First-principles data

MACE-MPA-0 (machine-learned potential) gives tetragonal Hf1 N3 V1 Zr1 (space group I4mm) a conventional cell volume (Z = 2) of 133.8 Å³.
PBEsol gives tetragonal Al2 S2 Se2 Zn1 (space group P-4) a conventional cell volume (Z = 2) of 307.1 Å³.
MACE-MPA-0+D3(BJ) (machine-learned potential) predicts that orthorhombic O8 Si1 Ti3 (space group Immm) has a conventional cell volume of 234.2 Å³, a number of formula units Z of 2 and a volume per atom of 9.759 Å³.
PBEsol gives wolframite-type magnesium molybdate a conventional cell volume (12 atoms) of 130.1 Å³.